Compound & Space group & Theory & Result \\
\hline
Ba2Zn3As2O2 & I4/mmm & DFT-r2SCAN & unit cell volume 346.0 Å³; number of atoms in the cell 18 \\
BaLaAgSe3 & P21/m & DFT-PBEsol & unit cell volume 349.1 Å³; number of formula units Z 2 \\
ordered Mg0.2Hg0.8O & R3m & DFT-PBE & unit cell volume (hexagonal axes, 30 atoms) 509.8 Å³ \\
InGaAl2P4 & P-4m2 & MACE-MPA-0+D3(BJ) (machine-learned potential) & unit cell volume 172.4 Å³; number of atoms in the cell 8 \\
CaLaPd2Pb2 & P-3m1 & MACE-MPA-0 (machine-learned potential) & unit cell volume 149.7 Å³; number of atoms in the cell 6; volume per atom 24.95 Å³ \\
GdHfH4 & P4/mmm & DFT-r2SCAN & unit cell volume (6 atoms) 61.20 Å³; volume per atom 10.20 Å³ \\
Sc & Fm-3m & PET-OMat-S (machine-learned potential) & unit cell volume 98.63 Å³; number of atoms in the cell 4 \\
DyMnSi & Pnma & DFT-r2SCAN & unit cell volume 227.6 Å³; number of formula units Z 4 \\
V2Te & I4/mmm & DFT-r2SCAN & unit cell volume 95.58 Å³; number of atoms in the cell 6; volume per atom 15.93 Å³ \\
SnGe6Si & R3m & DFT-HSE06 & unit cell volume (hexagonal axes) 574.6 Å³; number of atoms in the cell 24 \\
Cu2SiS3 & Cmc21 & DFT-HSE06 & unit cell volume (Z = 4) 428.6 Å³ \\
CaLuSeS & R3m & PET-MAD-S 1.6 (machine-learned potential) & unit cell volume (hexagonal axes) 268.8 Å³; number of atoms in the cell 12 \\